Q: What does r2SCAN give for Sn₂InCuBa [Imm2]?
A: The bare conduction-electron plasma energy E_p is 3.99 eV, the minimum unscreened plasma energy over polarizations is 3.13 eV, the first (lowest) plasmon energy is 11.51 eV, the −ε_1/ε_2 at 633 nm is 0.01, the solar absorptivity of the opaque material is 39 % and the visible light transmittance of a 10 nm film is 19 %.

Task: estimate the r2SCAN result for Cu₅Pd₆Hf [Cmmm].
Answer: bare conduction-electron plasma energy E_p 4.70 eV, minimum unscreened plasma energy over polarizations 4.16 eV, −ε_1/ε_2 at 633 nm 0.06, solar absorptivity of the opaque material 39 %, visible light transmittance of a 10 nm film 19 % and width of the hyperbolic frequency range 0.00 eV

Task: estimate the r2SCAN result for RhNi₃W [P2₁/m].
Answer: bare conduction-electron plasma energy E_p 2.58 eV, minimum unscreened plasma energy over polarizations 1.94 eV, solar absorptivity of the opaque material 36 %, visible light transmittance of a 10 nm film 11 %, width of the hyperbolic frequency range 0.00 eV and ⟨ε_2^inter⟩ (800–2500 nm) 58

Q: What does r2SCAN give for ZrRhIrPt [Pmmm]?
A: The bare conduction-electron plasma energy E_p is 5.59 eV, the minimum unscreened plasma energy over polarizations is 5.40 eV, the first (lowest) plasmon energy is 13.08 eV, the solar absorptivity of the opaque material is 42 %, the visible light transmittance of a 10 nm film is 20 % and the width of the hyperbolic frequency range is 0.00 eV.

Task: estimate the r²SCAN+rVV10 result for La4RuCl5 [C2/m].
Answer: bare conduction-electron plasma energy E_p 1.11 eV, minimum unscreened plasma energy over polarizations 0.26 eV, first (lowest) plasmon energy 10.97 eV, solar absorptivity of the opaque material 75 %, visible light transmittance of a 10 nm film 66 % and width of the hyperbolic frequency range 0.10 eV

Task: estimate the r²SCAN+rVV10 result for Ag₂BaRbTe₄ [I4mm].
Answer: bare conduction-electron plasma energy E_p 4.43 eV, minimum unscreened plasma energy over polarizations 0.10 eV, first (lowest) plasmon energy 2.12 eV, transparency window width above the plasmon energy 0.19 eV, solar absorptivity of the opaque material 51 % and visible light transmittance of a 10 nm film 88 %

Task: estimate the r2SCAN result for Al₂Pt₃Mg₂ [R-3m].
Answer: bare conduction-electron plasma energy E_p 5.41 eV, minimum unscreened plasma energy over polarizations 2.21 eV, first (lowest) plasmon energy 16.85 eV, −ε_1/ε_2 at 633 nm 0.20, solar absorptivity of the opaque material 38 % and visible light transmittance of a 10 nm film 23 %

Task: estimate the r2SCAN result for Ag₄CuSc₅ [P4/mmm].
Answer: bare conduction-electron plasma energy E_p 4.92 eV, minimum unscreened plasma energy over polarizations 4.63 eV, first (lowest) plasmon energy 11.34 eV, −ε_1/ε_2 at 633 nm 0.35, solar absorptivity of the opaque material 41 % and visible light transmittance of a 10 nm film 53 %

Q: What does r2SCAN give for BeZr₂As [P2₁/m]?
A: The bare conduction-electron plasma energy E_p is 3.76 eV, the minimum unscreened plasma energy over polarizations is 2.67 eV, the first (lowest) plasmon energy is 18.41 eV, the solar absorptivity of the opaque material is 50 %, the visible light transmittance of a 10 nm film is 29 % and the width of the hyperbolic frequency range is 0.00 eV.

Q: What does r²SCAN+rVV10 give for NiS₂ [R-3m]?
A: The bare conduction-electron plasma energy E_p is 1.97 eV, the threshold photon energy ħω_ib for interband absorption is 0.45 eV, the solar absorptivity of the opaque material is 50 %, the visible light transmittance of a 10 nm film is 23 % and the width of the hyperbolic frequency range is 0.00 eV.

Q: What does r2SCAN give for CaCo2P2 [P-3m1]?
A: The bare conduction-electron plasma energy E_p is 4.48 eV, the minimum unscreened plasma energy over polarizations is 2.66 eV, the first (lowest) plasmon energy is 18.33 eV, the −ε_1/ε_2 at 633 nm is 0.29, the solar absorptivity of the opaque material is 46 % and the visible light transmittance of a 10 nm film is 30 %.

Q: What does r2SCAN give for Ir₄Sc₁₁ [Fm-3m]?
A: The bare conduction-electron plasma energy E_p is 1.55 eV, the solar absorptivity of the opaque material is 53 %, the visible light transmittance of a 10 nm film is 26 % and the ⟨ε_2^inter⟩ (800–2500 nm) is 24.

Q: What does r2SCAN give for NiScSi [Pnma]?
A: The bare conduction-electron plasma energy E_p is 3.37 eV, the minimum unscreened plasma energy over polarizations is 2.42 eV, the first (lowest) plasmon energy is 16.99 eV, the solar absorptivity of the opaque material is 49 %, the visible light transmittance of a 10 nm film is 29 % and the width of the hyperbolic frequency range is 0.00 eV.

Q: What does r2SCAN give for Ag₂BaAs₂ [I4/mmm]?
A: The bare conduction-electron plasma energy E_p is 2.50 eV, the minimum unscreened plasma energy over polarizations is 2.27 eV, the first (lowest) plasmon energy is 11.85 eV, the solar absorptivity of the opaque material is 58 % and the width of the hyperbolic frequency range is 0.00 eV.

Q: What does r2SCAN give for NiCu5Ga2 [P4/mmm]?
A: The bare conduction-electron plasma energy E_p is 7.68 eV, the minimum unscreened plasma energy over polarizations is 7.05 eV, the first (lowest) plasmon energy is 16.31 eV, the −ε_1/ε_2 at 633 nm is 1.1, the solar absorptivity of the opaque material is 26 % and the visible light transmittance of a 10 nm film is 35 %.

Task: estimate the r2SCAN result for GaPd₆W [P4/mmm].
Answer: bare conduction-electron plasma energy E_p 3.20 eV, minimum unscreened plasma energy over polarizations 2.60 eV, first (lowest) plasmon energy 21.48 eV, solar absorptivity of the opaque material 37 %, visible light transmittance of a 10 nm film 10 % and width of the hyperbolic frequency range 0.00 eV